Simulation summary

Cs3Eu4Cl12 in Im-3 by r2SCAN+rVV10 => electric field gradient (EFG) V_zz at cesium nuclei -3.99 ×10²¹ V/m², asymmetry parameter of the electric field gradient at Cs 0.64, magnitude of the Cs quadrupole coupling constant 0.331 MHz, highest Cs NQR frequency 0.068 MHz, electric field gradient (EFG) V_zz at europium nuclei 4.23 ×10²¹ V/m², asymmetry parameter of the electric field gradient at Eu 0.00
CuSr2O2Br in R-3m, No. 166 by r²SCAN => electric field gradient (EFG) V_zz at bromine nuclei 4.67 ×10²¹ V/m², asymmetry parameter of the electric field gradient at Br 0.00, magnitude of the Br quadrupole coupling constant 34.8 MHz, highest Br NQR frequency 17.4 MHz
Y11Ni4Al9 in Cmmm by r²SCAN => electric field gradient (EFG) V_zz at nickel nuclei 7.36 ×10²¹ V/m², asymmetry parameter of the electric field gradient at Ni 0.61, magnitude of the Ni quadrupole coupling constant 28.8 MHz, highest Ni NQR frequency 15.3 MHz
ordered Ta0.5Nb0.5Mo7 in Cmmm, No. 65 by r²SCAN => electric field gradient (EFG) V_zz at tantalum nuclei -2.62 ×10²¹ V/m², asymmetry parameter of the electric field gradient at Ta 0.10, magnitude of the Ta quadrupole coupling constant 200 MHz, highest Ta NQR frequency 42.9 MHz, electric field gradient (EFG) V_zz at niobium nuclei -1.24 ×10²¹ V/m², asymmetry parameter of the electric field gradient at Nb 0.12
Ba3Pt2Ag2Zn4 in P-3m1 by r²SCAN => electric field gradient (EFG) V_zz at silver nuclei 5.27 ×10²¹ V/m², asymmetry parameter of the electric field gradient at Ag 0.00
Hf3WAl8 in R3m by r²SCAN => electric field gradient (EFG) V_zz at tungsten nuclei -2.04 ×10²¹ V/m², asymmetry parameter of the electric field gradient at W 0.00
Ga3Ni4MgY2 in P-4m2, No. 115 by r²SCAN => electric field gradient (EFG) V_zz at yttrium nuclei 3.80 ×10²¹ V/m², asymmetry parameter of the electric field gradient at Y 0.32, electric field gradient (EFG) V_zz at magnesium nuclei -0.67 ×10²¹ V/m², asymmetry parameter of the electric field gradient at Mg 0.00, magnitude of the Mg quadrupole coupling constant 3.21 MHz, highest Mg NQR frequency 0.963 MHz
MoBe2KF8 in R-3, No. 148 by r2SCAN+U => electric field gradient (EFG) V_zz at potassium nuclei 2.54 ×10²¹ V/m², asymmetry parameter of the electric field gradient at K 0.00, magnitude of the K quadrupole coupling constant 3.71 MHz, highest K NQR frequency 1.85 MHz, electric field gradient (EFG) V_zz at beryllium nuclei -0.46 ×10²¹ V/m², asymmetry parameter of the electric field gradient at Be 0.00
Ru5NiHf6 in Immm, No. 71 by r²SCAN => electric field gradient (EFG) V_zz at nickel nuclei -1.48 ×10²¹ V/m², asymmetry parameter of the electric field gradient at Ni 0.08, magnitude of the Ni quadrupole coupling constant 5.79 MHz, highest Ni NQR frequency 2.90 MHz
Sc6Mn5Al7 in P63/mcm by r²SCAN => electric field gradient (EFG) V_zz at scandium nuclei 1.14 ×10²¹ V/m², asymmetry parameter of the electric field gradient at Sc 0.08, magnitude of the Sc quadrupole coupling constant 6.09 MHz, highest Sc NQR frequency 1.30 MHz
CeLa2Cs3Se6 in C2/m, No. 12 by r2SCAN+rVV10 => electric field gradient (EFG) V_zz at lanthanum nuclei 4.79 ×10²¹ V/m², asymmetry parameter of the electric field gradient at La 0.01, magnitude of the La quadrupole coupling constant 23.9 MHz, highest La NQR frequency 5.11 MHz
SnTmRbBr6 in P312, No. 149 by r2SCAN+rVV10 => electric field gradient (EFG) V_zz at rubidium nuclei -0.045 ×10²¹ V/m², asymmetry parameter of the electric field gradient at Rb 0.00, magnitude of the Rb quadrupole coupling constant 0.146 MHz, highest Rb NQR frequency 0.073 MHz, electric field gradient (EFG) V_zz at tin nuclei 0.70 ×10²¹ V/m², asymmetry parameter of the electric field gradient at Sn 0.00
CuMn2 in P-1, No. 2 by r²SCAN => electric field gradient (EFG) V_zz at copper nuclei -1.84 ×10²¹ V/m², asymmetry parameter of the electric field gradient at Cu 0.23, magnitude of the Cu quadrupole coupling constant 9.80 MHz, highest Cu NQR frequency 4.94 MHz
CuPdMg2Ge2 in Ibam, No. 72 by r²SCAN => electric field gradient (EFG) V_zz at magnesium nuclei -1.05 ×10²¹ V/m², asymmetry parameter of the electric field gradient at Mg 0.09, magnitude of the Mg quadrupole coupling constant 5.07 MHz, highest Mg NQR frequency 1.52 MHz, electric field gradient (EFG) V_zz at palladium nuclei -2.52 ×10²¹ V/m², asymmetry parameter of the electric field gradient at Pd 0.24
IrRh3Na4S8 in R-3m, No. 166 by r²SCAN => electric field gradient (EFG) V_zz at rhodium nuclei 3.54 ×10²¹ V/m², asymmetry parameter of the electric field gradient at Rh 0.10
Ag2AlTi2S6 in C2/m by r²SCAN => electric field gradient (EFG) V_zz at silver nuclei -15.5 ×10²¹ V/m², asymmetry parameter of the electric field gradient at Ag 0.33, electric field gradient (EFG) V_zz at aluminum nuclei 1.61 ×10²¹ V/m², asymmetry parameter of the electric field gradient at Al 0.14, magnitude of the Al quadrupole coupling constant 5.72 MHz, highest Al NQR frequency 1.71 MHz
CeLa2Na3Te6 in C2/m, No. 12 by r2SCAN+rVV10 => electric field gradient (EFG) V_zz at lanthanum nuclei 1.51 ×10²¹ V/m², asymmetry parameter of the electric field gradient at La 0.03, magnitude of the La quadrupole coupling constant 7.52 MHz, highest La NQR frequency 1.61 MHz
CoFeP in Pnma, No. 62 by r²SCAN => electric field gradient (EFG) V_zz at phosphorus nuclei -2.32 ×10²¹ V/m², asymmetry parameter of the electric field gradient at P 0.27
BiAlTi6 in Amm2, No. 38 by r²SCAN => electric field gradient (EFG) V_zz at aluminum nuclei 0.55 ×10²¹ V/m², asymmetry parameter of the electric field gradient at Al 0.73, magnitude of the Al quadrupole coupling constant 1.96 MHz, highest Al NQR frequency 0.542 MHz, electric field gradient (EFG) V_zz at bismuth nuclei 9.78 ×10²¹ V/m², asymmetry parameter of the electric field gradient at Bi 0.39
Ag2NaPO4 in I-42m, No. 121 by r²SCAN => electric field gradient (EFG) V_zz at sodium nuclei -1.71 ×10²¹ V/m², asymmetry parameter of the electric field gradient at Na 0.00, magnitude of the Na quadrupole coupling constant 4.31 MHz, highest Na NQR frequency 2.15 MHz, electric field gradient (EFG) V_zz at silver nuclei 15.4 ×10²¹ V/m², asymmetry parameter of the electric field gradient at Ag 0.00
cation-ordered wurtzite WZn3N4 by r²SCAN => electric field gradient (EFG) V_zz at tungsten nuclei 2.69 ×10²¹ V/m², asymmetry parameter of the electric field gradient at W 0.21
ZnTiHfC in R3m, No. 160 by r²SCAN => electric field gradient (EFG) V_zz at hafnium nuclei 13.7 ×10²¹ V/m², asymmetry parameter of the electric field gradient at Hf 0.00, magnitude of the Hf quadrupole coupling constant 1113 MHz, highest Hf NQR frequency 238 MHz, electric field gradient (EFG) V_zz at titanium nuclei 2.82 ×10²¹ V/m², asymmetry parameter of the electric field gradient at Ti 0.00
TiCaCsBr6 in C2, No. 5 by r2SCAN+U+rVV10 => electric field gradient (EFG) V_zz at cesium nuclei -5.46 ×10²¹ V/m², asymmetry parameter of the electric field gradient at Cs 0.06, magnitude of the Cs quadrupole coupling constant 0.453 MHz, highest Cs NQR frequency 0.097 MHz, electric field gradient (EFG) V_zz at calcium nuclei 0.71 ×10²¹ V/m², asymmetry parameter of the electric field gradient at Ca 0.17
OsNa3K2O6 in C2/m, No. 12 by r²SCAN => electric field gradient (EFG) V_zz at potassium nuclei 3.27 ×10²¹ V/m², asymmetry parameter of the electric field gradient at K 0.58, magnitude of the K quadrupole coupling constant 4.76 MHz, highest K NQR frequency 2.51 MHz
C6H4CoN4O2 in P212121, No. 19 by r2SCAN+rVV10 => electric field gradient (EFG) V_zz at cobalt nuclei -8.37 ×10²¹ V/m², asymmetry parameter of the electric field gradient at Co 0.11, magnitude of the Co quadrupole coupling constant 85.0 MHz, highest Co NQR frequency 18.2 MHz
FeHfP in Pnma, No. 62 by r²SCAN => electric field gradient (EFG) V_zz at phosphorus nuclei 2.60 ×10²¹ V/m², asymmetry parameter of the electric field gradient at P 0.18
AuAgLa in Pmma, No. 51 by r²SCAN => electric field gradient (EFG) V_zz at lanthanum nuclei 4.27 ×10²¹ V/m², asymmetry parameter of the electric field gradient at La 0.42, magnitude of the La quadrupole coupling constant 21.3 MHz, highest La NQR frequency 4.48 MHz, electric field gradient (EFG) V_zz at silver nuclei 11.7 ×10²¹ V/m², asymmetry parameter of the electric field gradient at Ag 0.35
K2PtAs2 in Cmcm by r2SCAN+rVV10 => electric field gradient (EFG) V_zz at arsenic nuclei 13.6 ×10²¹ V/m², asymmetry parameter of the electric field gradient at As 0.11, magnitude of the As quadrupole coupling constant 102 MHz, highest As NQR frequency 51.3 MHz
Ni4SrC2 in Cmmm, No. 65 by r²SCAN => electric field gradient (EFG) V_zz at strontium nuclei -10.6 ×10²¹ V/m², asymmetry parameter of the electric field gradient at Sr 0.01, magnitude of the Sr quadrupole coupling constant 78.0 MHz, highest Sr NQR frequency 13.0 MHz, electric field gradient (EFG) V_zz at carbon nuclei 1.96 ×10²¹ V/m², asymmetry parameter of the electric field gradient at C 0.02
TiPdB in Cmcm by r²SCAN => electric field gradient (EFG) V_zz at titanium nuclei 1.27 ×10²¹ V/m², asymmetry parameter of the electric field gradient at Ti 0.15, magnitude of the Ti quadrupole coupling constant 7.60 MHz, highest Ti NQR frequency 1.63 MHz, electric field gradient (EFG) V_zz at palladium nuclei -9.59 ×10²¹ V/m², asymmetry parameter of the electric field gradient at Pd 0.08
CuNi2V in P4/mmm, No. 123 by r²SCAN => electric field gradient (EFG) V_zz at vanadium nuclei 0.72 ×10²¹ V/m², asymmetry parameter of the electric field gradient at V 0.00, magnitude of the V quadrupole coupling constant 0.908 MHz, highest V NQR frequency 0.195 MHz, electric field gradient (EFG) V_zz at nickel nuclei 1.00 ×10²¹ V/m², asymmetry parameter of the electric field gradient at Ni 0.00
Cu2YSb2O4S2 in I4/mmm, No. 139 by r2SCAN+rVV10 => electric field gradient (EFG) V_zz at yttrium nuclei -4.73 ×10²¹ V/m², asymmetry parameter of the electric field gradient at Y 0.00, electric field gradient (EFG) V_zz at copper nuclei 2.78 ×10²¹ V/m², asymmetry parameter of the electric field gradient at Cu 0.00, magnitude of the Cu quadrupole coupling constant 14.8 MHz, highest Cu NQR frequency 7.40 MHz